Computed values

| Crystal | Symmetry | System | Theory | Remark | Result |
|---|---|---|---|---|---|
| triclinic intermetallic YSc3Hf | P-1 | - | r2SCAN | - | elastic stiffness constant C44 38.7 GPa; elastic stiffness constant C55 31.1 GPa; elastic stiffness constant C66 35.3 GPa; elastic stiffness constant C14 3.2 GPa; elastic stiffness constant C15 1.3 GPa; elastic stiffness constant C16 -2.6 GPa |
| trigonal cesium bismuth vanadium iodide (CsBiVI6) | P312 | - | r²SCAN+U+rVV10 | - | magnetization M 0.33 μB/atom |
| epsilon-iron oxyhydroxide | Pmn21 | - | r²SCAN+U | - | root mean square displacement (RMSD) of H along the crystallographic a axis at 298 K 0.145 Å; square root of the b-axis mean-square displacement of H at 298 K 0.116 Å; square root of the c-axis mean-square displacement (MSD) of H at 298 K 0.120 Å |
| KNaPdSe2 | Cmc21 | (110) surface, 14.3 Å film | WC | doubtful: the gap is so narrow that the bands may be crossed or inverted | theoretical lowest direct bandgap 0.045 eV |
| tetragonal K2Mg2AsP | P4mm | Pr_K, site 1b at 0.5 0.5 0.28 | r²SCAN+rVV10 with HSE06 band edges | - | ZPL energy for hole capture by the +1 charge state 1.44 eV; E_rel (h⁺ capture at q = +1) 0.31 eV; ⟨ħω⟩ (h⁺ capture, initial q = +1) 24 meV; lower bound on the electron–phonon coupling strength (Huang–Rhys S) for hole capture at defect charge +1 12.6; ΔE_b (classical, nonradiative hole capture, q = +1) 1.05 eV; free-to-bound emission peak (radiative hole capture, initial q = +1) 1.14 eV |
| hexagonal zirconium gallium aluminum carbide (Zr4GaAlC2) | P-6m2 | - | r2SCAN | - | minimum Zr–C interatomic distance 2.30 Å; minimum Zr–Ga interatomic distance 2.98 Å; minimum Zr–Al interatomic distance 3.05 Å |
| triclinic C10H18CaO5 | P-1 | - | r²SCAN+rVV10 | - | V_zz(Ca) -2.05 ×10²¹ V/m²; η of the EFG at Ca 0.99; absolute value of the nuclear quadrupole coupling constant of calcium 2.02 MHz; highest Ca NQR frequency 0.387 MHz |
| orthorhombic calcium magnesium bismuth antimonide (Ca2MgBiSb) | Cmc21 | positive charge carriers (holes) | HSE06+SOC | - | maximum power factor divided by relaxation time at 300 K 2.1 ×10¹⁰ W/(m K² s); maximum power factor divided by relaxation time at 600 K 7.6 ×10¹⁰ W/(m K² s); maximum power factor divided by relaxation time at 900 K 15 ×10¹⁰ W/(m K² s) |
| SrLa2Sc2O7 | I4/mmm | - | r2SCAN | - | m*_DOS (electrons) 1.1 m0; 300 K effective density of conduction-band states N_C 2.8e+19 cm^-3; energy offset of the second conduction band from the first 0.55 eV; valence-band hole effective mass 2.8 m0; hole DOS effective mass 7.2 m0; effective valence band density of states (300 K) 4.8e+20 cm^-3 |
| monoclinic FeMnPtPd2Ni3 | Pm | - | HSE06 | doubtful: the cell isn't fully relaxed | electronic DOS in a window of about ±0.2 eV centered on the Fermi energy 0.290 states/eV per atom; spin polarization P close to the Fermi level -19.52 %; largest atomic spin magnetic moment 4.297 μ_B |
| orthorhombic magnesium cobalt hydride (Mg2CoH4) | Cmcm | - | r2SCAN | - | hole effective mass along [001] 1.3 m0; hole effective mass along a 2.3 m0; effective hole mass parallel to b 3.0 m0 |
| orthorhombic intermetallic FePd4Cu | Cmmm | - | r2SCAN | - | interband imaginary permittivity ε″ at 0.5 eV 46; interband imaginary permittivity ε″ at 0.75 eV 37; interband imaginary permittivity ε″ at 1 eV 40; interband imaginary permittivity ε″ at 1.25 eV 41; interband imaginary permittivity ε″ at 1.5 eV 36; interband imaginary permittivity ε″ at 2 eV 22 |
| tetragonal intermetallic BaY4Zn5 | P4/mmm | - | r2SCAN | - | ρ × λ (worst axis) 32.4 ×10⁻¹⁶ Ω m² |
| hexagonal intermetallic GdZnTl | P63/mmc | - | r2SCAN | - | Drude plasma frequency 3.97 eV; RMS Fermi velocity 5.57 ×10⁵ m/s; product of electrical resistivity ρ and carrier mean free path λ 18.4 ×10⁻¹⁶ Ω m²; minimum plasma energy ħω_p 3.48 eV; ħω_p (max) 4.82 eV; best-axis ρλ 13.0 ×10⁻¹⁶ Ω m² |
| tetragonal magnesium beryllium selenide (MgBeSe2) | I-42d | positive charge carriers (holes) | r²SCAN+SOC | - | maximum power factor divided by relaxation time at 300 K 9.2 ×10¹⁰ W/(m K² s); maximum power factor divided by relaxation time at 600 K 28 ×10¹⁰ W/(m K² s); maximum power factor divided by relaxation time at 900 K 47 ×10¹⁰ W/(m K² s) |
| TaN/ZnSe(001) | - | - | r²SCAN with HSE06 band edges | this method failed a lab check: a barrier's change between two contacts on one III–V crystal; this method failed a lab check: a barrier's change between two nitrides or other such compounds on Si or Ge | n-SBH 1.29 eV; p-SBH 1.00 eV |